Computed values

We ran DFT-PBEsol on NbF₅ (niobium(V) fluoride) [C2/m, monoclinic] (remark: it relaxed far from the starting structure) and found that its theoretical lowest direct bandgap is 5.06 eV.
When ZnLaScCd [I4̄m2, tetragonal] (in the MgLaScCd lattice) is calculated with DFT-r2SCAN, the electronic density of states near the Fermi level (within about 0.2 eV) is 1.139 states/eV per atom and the mean carrier speed at the Fermi energy is 2.832 10⁵ m/s.